Formula & Symmetry & Functional & Remark & Net moment per formula unit [μB] \\
\hline
Sr2Zn2HfN4 & R-3m, No. 166 & DFT (r2SCAN) & - & 0.00 \\
V11Ir2Si3 & Pmm2, No. 25 & DFT (r2SCAN) & - & 0.00 \\
HgGaSbTe & R3m & r2SCAN+rVV10 & - & 0.00 \\
MnSe2 & Fd-3m & DFT (r2SCAN) & another spin order may be lower & 3.00 \\
NaTa4Sb2 & I4/mmm, No. 139 & r2SCAN+rVV10 & - & 0.00 \\
FeCo4Ga5 & P4/mmm, No. 123 & DFT (r2SCAN) & doubtful; other calculations of this phase find no net moment & 2.34 \\
LuGa2 & Imma & DFT (r2SCAN) & - & 0.00 \\
Sc3Pt2Sn3 & P63/mcm, No. 193 & DFT (r2SCAN) & - & 0.00 \\
Li2CuN & Cmcm, No. 63 & hybrid DFT (HSE06) & - & 0.00 \\
In2MnHf2S6 & C2/m & mBEEF & another spin order may be lower & 5.00 \\
GdPd & Cmcm, No. 63 & DFT (r2SCAN) & - & 7.41 \\
CaPb(BO3)2 & R-3, No. 148 & HSE06+D3 & - & 0.00 \\
YGeH & Cmcm, No. 63 & DFT (r2SCAN) & - & 0.00 \\
Rb4HgF7 & C2/m, No. 12 & DFT (r2SCAN) & - & 0.00 \\
HfAu2 & I4/mmm & DFT (PBEsol) & - & 0.00 \\
PaRh6As4 & P-6m2 & DFT (r2SCAN) & - & 0.00 \\